DFT results

r2SCAN gives W5SiB2 in I4/mcm an absorption cross section per particle volume (C<sub>abs</sub>/V) for a small sphere immersed in water, 400 to 700 nm of 18 μm²/μm³ and an absorption cross section per particle volume (C<sub>abs</sub>/V) for a small sphere immersed in water, 700 to 1350 nm of 3.0 μm²/μm³.
r2SCAN gives Hf2Pd2Ag2InAl in P-4m2 an absorption cross section per particle volume (C<sub>abs</sub>/V) for a small sphere immersed in water, 400 to 700 nm of 17 μm²/μm³ and an absorption cross section per particle volume (C<sub>abs</sub>/V) for a small sphere immersed in water, 700 to 1350 nm of 5.4 μm²/μm³.
r2SCAN gives CrB-type ScGa an absorption cross section per particle volume (C<sub>abs</sub>/V) for a small sphere immersed in water, 400 to 700 nm of 20 μm²/μm³ and an absorption cross section per particle volume (C<sub>abs</sub>/V) for a small sphere immersed in water, 700 to 1350 nm of 6.5 μm²/μm³.
r2SCAN predicts that MgTaPt<sub>2</sub> in Pmm2 has an absorption cross section per particle volume (C<sub>abs</sub>/V) for a small sphere immersed in water, 400 to 700 nm of 18 μm²/μm³ and an absorption cross section per particle volume (C<sub>abs</sub>/V) for a small sphere immersed in water, 700 to 1350 nm of 5.5 μm²/μm³.